| Crystal | Symmetry | Case | Functional | Largest shift of a host atom [Å] |
|---|---|---|---|---|
| orthorhombic magnesium tin oxide MgSnO₂ | Aem2 | neutral copper at an interstitial site, 32 atoms per supercell | r2SCAN+D3(BJ) | 0.459 |
| CdZn5Te6 | P3m1 | neutral Zn interstitial, 36-atom cell | DFT-r2SCAN | 0.125 |
| W2CrTeO12 | P1 | neutral O interstitial, 32-atom cell | DFT-HSE06 | 0.437 |